Computed values

Task: estimate the Stillinger-Weber (force field) result for ordered Hg₀.₆Zn₀.₄Te (Cm) (remark: without LO-TO splitting).
Answer: highest Γ-point phonon frequency 263 1/cm

Q: What does HSE03 give for Lu2PdAg (P4/mmm) (remark: without LO-TO splitting)?
A: The highest Γ-point phonon frequency is 122 1/cm.

Task: estimate the PET-OMat-S (machine-learned potential) result for PbLaAgSeTe₂ (Cmcm) (remark: without LO-TO splitting).
Answer: highest Γ-point phonon frequency 142 1/cm

Q: What does WC give for L12 TiAl₃ (Pm-3m) ((001)-plane biaxial strain: +1%) (remark: without LO-TO splitting)?
A: The highest Γ-point phonon frequency is 346 1/cm.